DFT results

With r²SCAN+rVV10 shifted to the HSE06 gap, we obtain for C6H20Br2N2O2 in P-1 a refractive index at long wavelengths of 1.64, an electronic permittivity of 2.70, a refractive index at 589 nm of 1.66, a birefringence at long wavelengths of 0.034, a birefringence at 589 nm of 0.036 and a Abbe number of 49.